Task: estimate the r2SCAN+rVV10 with HSE06 band edges result for Fm-3m CdF2(111) on I41/amd HfSiO4(100).
Answer: valence offset (film less substrate) -0.696 eV and conduction offset (film less substrate) -2.76 eV

Task: estimate the r2SCAN+rVV10 with HSE06 band edges result for a NaInS₂ (101̄4)/barium stannate (110) junction.
Answer: valence offset (film less substrate) 1.85 eV and conduction offset (film less substrate) 2.07 eV

Task: estimate the r2SCAN+rVV10 with dielectric-dependent hybrid r2SCAN band edges result for I-42d CuInTe2(001) on P-4m2 InGaSb2(001) [zincblende (100)], fit 3 (remark: not checked against measurements).
Answer: valence offset (film less substrate) -0.04 eV and conduction offset (film less substrate) 0.68 eV

Q: What does r2SCAN+rVV10 with HSE06 band edges give for a Bi₂Al₄O₉ (100)/tin selenide (010) (Cmcm) junction?
A: The valence offset (film less substrate) is -1.53 eV and the conduction offset (film less substrate) is 1.84 eV.

Task: estimate the r2SCAN+rVV10 with HSE06 band edges result for a cadmium telluride (110)/lithium antimonide (110) junction.
Answer: valence offset (film less substrate) -1.05 eV and conduction offset (film less substrate) -0.792 eV

Task: estimate the r2SCAN+rVV10 with HSE06 band edges result for a lanthanum fluorosulfide (001)/barium molybdate (001) junction.
Answer: valence offset (film less substrate) 2.09 eV and conduction offset (film less substrate) -1.08 eV

Q: What does r2SCAN+rVV10 with HSE06 band edges give for a silica (101) (P4₁2₁2)/Ba₃As₂O₈ (0001) junction?
A: The valence offset (film less substrate) is -2.07 eV and the conduction offset (film less substrate) is -0.79 eV.

Task: estimate the r2SCAN+rVV10 with HSE06 band edges result for an aluminum arsenide (100)/zinc selenide (100) junction, fit 2.
Answer: valence offset (film less substrate) 0.12 eV
Experiment gives the interface of AlAs with ZnSe a valence band offset of 0.2 eV (in size, (001) face, Se-rich interface).